Computed values

Q: What does r2SCAN give for L10 PtZn [P4/mmm, no. 123]?
A: The electronic DOS in a window of about ±0.2 eV centered on the Fermi energy is 0.206 states/eV per atom, the average vF is 11.95 10⁵ m/s, the ħω_p (directional average) is 7.586 eV, the free-carrier plasma energy in the ab plane is 6.823 eV, the ħω_p,c is 8.920 eV and the direction-averaged ρλ is 10.81 10⁻¹⁶ Ω m².

Task: estimate the LDA result for CoNiCuIn [F-43m, no. 216] (remark: doubtful).
Answer: electronic DOS in a window of about ±0.2 eV centered on the Fermi energy 1.098 states/eV per atom